Calculated properties

Task: estimate the DFT (r2SCAN) result for CaZnF4 (space group I41/amd).
Answer: ab-plane effective electron mass 0.66 m_0 and electron mass parallel to the c-axis 0.62 m_0

Q: What does r2SCAN+rVV10 give for La2Se3 (space group P21/m)?
A: The electron effective mass along [010] is 0.44 m_0, the effective mass of electrons at an angle of 12° to the crystallographic c axis is 0.49 m_0 and the electron mass in a direction 12° away from the perpendicular to the b–c plane is 1.1 m_0.

Q: What does r2SCAN+rVV10 give for C14H14O6 (space group P-1)?
A: The electron mass in a direction 14° away from the perpendicular to the b–c plane is 16 m_0.

Q: What does r2SCAN+rVV10 give for Rb3LiCu2Cl8 (space group C2/m)?
A: The electron effective mass along [010] is 3.9 m_0, the electron effective mass me* at 3° from a is 4.8 m_0 and the electron effective mass me* at 3° from the (001) normal is 20 m_0.

Task: estimate the r2SCAN+rVV10 result for Cs2AgPdCl5 (space group P4/mmm).
Answer: ab-plane effective electron mass 0.49 m_0 and electron mass parallel to the c-axis 0.53 m_0

Task: estimate the DFT (r2SCAN) result for CoIrSb6 (space group C2/m).
Answer: effective mass of electrons along the crystallographic a axis 0.083 m_0, out-of-plane (⊥ ab) electron effective mass m* 0.20 m_0 and electron effective mass along [010] 0.42 m_0

Task: estimate the DFT (r2SCAN) result for Rb2IrAgH6 (space group P-3m1).
Answer: ab-plane effective electron mass 1.1 m_0 and electron mass parallel to the c-axis 0.62 m_0

Task: estimate the DFT (r2SCAN) result for NaLaCu2F8 (space group I422).
Answer: ab-plane effective electron mass 49 m_0

Q: What does DFT (r2SCAN) give for Fr2KCmF6 (space group I4/m)?
A: The ab-plane effective electron mass is 0.42 m_0 and the electron mass parallel to the c-axis is 0.44 m_0.

Q: What does DFT (r2SCAN) give for Lu2O2Se (space group P63/mmc)?
A: The ab-plane effective electron mass is 0.45 m_0 and the electron mass parallel to the c-axis is 0.47 m_0.

Q: What does r2SCAN+rVV10 give for Tl2CdGeS4 (space group I-42m)?
A: The ab-plane effective electron mass is 0.71 m_0 and the electron mass parallel to the c-axis is 0.29 m_0.

Q: What does DFT (r2SCAN) give for Rb5Zr4F21 (space group P21)?
A: The electron effective mass along [010] is 29 m_0.

Q: What does r2SCAN+U give for CsCo(SeO4)2 (space group P-1)?
A: The electron mass in a direction 18° away from the perpendicular to the b–c plane is 2.9 m_0 and the electron effective mass me* (18° off the b-axis) is 7.7 m_0.

Q: What does DFT (r2SCAN) give for Ce2BeS4 (space group P21/m)?
A: The electron effective mass me* at 6° from the (001) normal is 0.61 m_0, the electron effective mass along [010] is 0.68 m_0 and the electron effective mass me* at 6° from a is 0.78 m_0.

Q: What does r2SCAN+rVV10 give for Pb2Pt3O8 (space group C2/m)?
A: The electron effective mass along [010] is 0.85 m_0, the electron effective mass me* at 7° from a is 1.2 m_0 and the electron effective mass me* at 7° from the (001) normal is 2.1 m_0.

Task: estimate the r2SCAN+rVV10 result for C12H8ClNO5S (space group P-1).
Answer: effective mass of electrons along the crystallographic a axis 2.0 m_0

Q: What does DFT (r2SCAN) give for trigonal Li2ZrF6?
A: The ab-plane effective electron mass is 8.1 m_0 and the electron mass parallel to the c-axis is 16 m_0.

Q: What does r2SCAN+rVV10 give for C10H18Cl2N2O4Zn (space group C2/c)?
A: The electron effective mass me* at 3° from a is 1.6 m_0, the electron effective mass me* at 3° from the (001) normal is 1.9 m_0 and the electron effective mass along [010] is 2.4 m_0.

Task: estimate the r2SCAN+rVV10 result for RbCdAuS2 (space group P2/c).
Answer: electron mass in a direction 14° away from the perpendicular to the b–c plane 0.37 m_0, electron effective mass along [010] 0.40 m_0 and effective mass of electrons at an angle of 14° to the crystallographic c axis 0.52 m_0

Q: What does r2SCAN+rVV10 give for KPrGeS4 (space group P21)?
A: The electron effective mass along [010] is 0.61 m_0, the electron effective mass me* at 3° from a is 1.3 m_0 and the electron effective mass me* at 3° from the (001) normal is 14 m_0.

Task: estimate the r2SCAN+rVV10 result for InSeCl (space group P21/c).
Answer: electron effective mass me* at 8° from the (001) normal 0.53 m_0, electron effective mass along [010] 0.65 m_0 and electron effective mass me* at 8° from a 0.76 m_0

Q: What does DFT (r2SCAN) give for Na2TeO3 (space group P21/c)?
A: The electron mass in a direction 18° away from the perpendicular to the b–c plane is 0.72 m_0, the electron effective mass along [010] is 1.9 m_0 and the effective mass of electrons at an angle of 18° to the crystallographic c axis is 2.0 m_0.

Q: What does r2SCAN+rVV10 give for YInTe2 (space group P3m1)?
A: The ab-plane effective electron mass is 0.95 m_0 and the electron mass parallel to the c-axis is 1.8 m_0.

Task: estimate the r2SCAN+U result for Rb2UI4Br2 (space group C2/m).
Answer: electron effective mass me* at 2° from a 10 m_0 and electron effective mass along [010] 26 m_0

Task: estimate the DFT (r2SCAN) result for CdGaIO6 (space group P-31c).
Answer: ab-plane effective electron mass 0.31 m_0 and electron mass parallel to the c-axis 0.36 m_0

Task: estimate the r2SCAN+rVV10 result for RbCrTe2 (space group R3m).
Answer: ab-plane effective electron mass 0.34 m_0 and electron mass parallel to the c-axis 0.67 m_0

Q: What does r2SCAN+rVV10 give for Ba2CuCl6 (space group P21/c)?
A: The effective mass of electrons at an angle of 8° to the crystallographic c axis is 19 m_0, the electron effective mass along [010] is 29 m_0 and the electron mass in a direction 8° away from the perpendicular to the b–c plane is 45 m_0.

Task: estimate the r2SCAN+rVV10 result for BeHCl (space group Cmc21).
Answer: effective mass of electrons along the crystallographic a axis 0.51 m_0, electron mass parallel to the c-axis 0.80 m_0 and electron effective mass along [010] 8.5 m_0

Task: estimate the DFT (r2SCAN) result for 3R-AgScO2.
Answer: ab-plane effective electron mass 1.3 m_0 and electron mass parallel to the c-axis 0.31 m_0

Q: What does r2SCAN+rVV10 give for La2NI3 (space group C2/m)?
A: The electron effective mass along [010] is 0.83 m_0, the electron effective mass me* at 19° from a is 1.8 m_0 and the electron effective mass me* at 19° from the (001) normal is 3.0 m_0.

Q: What does r2SCAN+rVV10 give for C8H13NO2 (space group P21)?
A: The effective mass of electrons along the crystallographic a axis is 2.9 m_0, the electron effective mass along [010] is 6.3 m_0 and the out-of-plane (⊥ ab) electron effective mass m* is 20 m_0.

Task: estimate the r2SCAN+rVV10 result for Tl3IBr2 (space group Immm).
Answer: effective mass of electrons along the crystallographic a axis 0.33 m_0, electron mass parallel to the c-axis 0.33 m_0 and electron effective mass along [010] 0.35 m_0